First-principles data

compound, space group, system, theory, remark, result
Lu3RuO7, "Amm2, orthorhombic", -, HSE06, -, calculated bandgap 2.44 eV
HfSn4S6Se4, "P3m1, trigonal", "under biaxial strain of +1.5% in the (0001) plane, other dimensions fixed", HSE06+D3(BJ), -, "calculated direct gap Eg,dir 1.629 eV"
Ca2YbCu2O4Cl2, "I4/mmm, tetragonal", -, r2SCAN, -, N(EF) with SOC 0.59 per eV per atom
Nb3CSb, "Cmcm, orthorhombic", -, r2SCAN, -, shear elastic modulus 73.2 GPa; Young's modulus E 192 GPa; Poisson coefficient 0.31; density 8.36 g/cm3; bulk modulus (K) 163 GPa; universal anisotropy index A^U 0.89
Mg4ZnO5, Cmc21, -, "HSE06 with spin-orbit coupling where it matters, over all directions", -, electron band mass 0.37 m₀
magnesium bismuthate, "P4_2/mnm, tetragonal", -, r2SCAN, -, density 7.81 g/cm3; energy above the convex hull of competing phases 14 meV per atom; cohesion energy 3.98 eV/atom
sulfuric anhydride, "P2_1/c, monoclinic", -, DD-PBE0+SOC, -, calculated bandgap 10.12 eV
α-spodumene (LiAlSi2O6), -, "(110) face, top layer O, then AlO", r2SCAN, -, height of occupied surface states above the valence-band maximum (VBM) 0.34 eV; bulk CBM minus lowest unoccupied surface-state energy 0.36 eV; half the trace of the surface stress tensor (tensile positive) 2.6 N/m
SrCoCuGe2, "I-4m2, tetragonal", -, r2SCAN, -, logarithmic volume derivative of the magnetic moment 0.78; bulk modulus (K) 76.5 GPa
LaCN2F, P21/m, "(110) surface, 12.6 Å film", r2SCAN+rVV10, doubtful: the cell isn't fully relaxed, E_vac − E_VBM 5.51 eV
Ti3Rh, "Immm, orthorhombic", -, r2SCAN, -, shear elastic modulus 69.4 GPa; Young's modulus E 181 GPa; Poisson coefficient 0.30; density 6.56 g/cm3; bulk modulus (K) 152 GPa; universal anisotropy index A^U 0.06
LaPO4, P21/c, "neutral O vacancy (site 3 of 4), 24-atom cell, from the pure elements", HSE06, doubtful: it includes the strain energy of another functional's geometry, formation energy 4.96 eV
CuAl5Se8, "P-42m, tetragonal", -, r2SCAN, -, rms atomic displacement of copper per Cartesian direction at 298 K 0.136 angstrom; rms atomic displacement of aluminum per Cartesian direction at 298 K 0.098 angstrom; rms atomic displacement of selenium per Cartesian direction at 298 K 0.099 angstrom
Ni4Ag2Si7, C2/m, -, r2SCAN, -, 46 component of the elastic stiffness tensor in Voigt notation -17.3 GPa
BaCa2V2O8, "R-3, rhombohedral", -, r2SCAN, -, distance between the nearest vanadium and oxygen atoms 1.69 angstrom; distance between the nearest calcium and oxygen atoms 2.37 angstrom; distance between the nearest barium and oxygen atoms 2.72 angstrom
ferrous dithionate, "P-1, triclinic", -, r2SCAN+U, -, critical temperature for antiferromagnetic order 9.5 K; MFA critical temperature Tc 16 K; Curie–Weiss θ -13 K; energy span of the magnon dispersion 2.5 meV; maximum spin wave speed c_max 1.3 km s⁻¹; lowest magnon propagation speed 0.47 km s⁻¹